Computed values

At the r2SCAN with HSE06 band edges level, V_{B} in MgB7 (Imma) (8h position, fractional coordinates 0, 0.08, 0.18, optimal growth conditions for forming this defect) shows a formation energy (EF = Eg/2) of 3.40 eV.

According to DFT-r2SCAN, the dilute limit of Co doping in W5CoB18 (P3m1) has a dopant solution energy of 1.79 eV, an E_sol(dopant) at the solubility limit of 2.37 eV and a change in supercell volume induced by a single dopant atom of -1.5 Å^3.

According to PET-MAD-S 1.6 (machine-learned potential), CaCd2ZnTe4 (R3m) (remark: doubtful: the cell is unstable against strain in DFT) has an elastic stiffness coefficient c44 of 3.33 GPa and a polycrystalline Poisson's ratio ν (Hill average) of 0.399.

According to DFT (LDA), CaPtP (P-6m2) has a volume of 19.0 A^3/atom.

According to DFT-r2SCAN, WCoSi (Pnma) has an unscreened plasma frequency of 2.10 eV, a root-mean-square Fermi velocity of 2.14 ×10⁵ m/s, a figure of merit ρ0λ of 25.5 ×10⁻¹⁶ Ω m², a ħω_p,min of 1.97 eV, a maximum plasma frequency of 2.20 eV and a best-axis ρλ of 23.8 ×10⁻¹⁶ Ω m².

According to DFT-r2SCAN, Ba2Pd2Si (Fdd2) has an unscreened plasma frequency of 0.74 eV, a root-mean-square Fermi velocity of 2.42 ×10⁵ m/s, a figure of merit ρ0λ of 259 ×10⁻¹⁶ Ω m², a ħω_p,min of 0.54 eV, a maximum plasma frequency of 0.93 eV and a best-axis ρλ of 219 ×10⁻¹⁶ Ω m².

At the r2SCAN+rVV10 level, K2TaCl4F2 (C2/m) shows an absolute value of the spin moment μS at the Ta site (SOC included) of 0.33 μB.

At the r2SCAN with HSE06 band edges level, Ba vacancy in BaTa2O6 (P-31m) (in the growth that favours it most) shows an E_f(q = +1, EF = E_VBM) of 3.73 eV, an E_f(q = 0, EF = E_VBM) of 5.09 eV, an E_f(q = -1, EF = E_VBM) of 5.70 eV and an E_f(q = -2, EF = E_VBM) of 6.99 eV.